## YInTeSe [R3m], temperature: 300
derived from AMSET without the carriers' screening of phonons (r²SCAN's bands fitted to HSE06's, with spin-orbit coupling), and from the phonons' Boltzmann equation (r²SCAN+rVV10) results
peak n-type ZT at 300 K with the calculated lattice thermal conductivity: 0.22

## Cu6HfTaTe7I [Cm]
derived from AMSET without the carriers' screening of phonons (r²SCAN's bands fitted to HSE06's, with spin-orbit coupling), and from the phonons' Boltzmann equation (r²SCAN+rVV10) results
peak n-type ZT at 300 K with the calculated lattice thermal conductivity: 0.21